When BaO<sub>4</sub>SnSr (Cmc2<sub>1</sub>) is calculated with rigid-ion Morse (force field) (remark: doubtful), the unit cell volume (Z = 4) is 440.1 Å³.
When LaCu3 (Cmcm) is calculated with r2SCAN, the conventional cell volume is 1125 Å³, the number of formula units Z is 16 and the volume per atom is 17.58 Å³.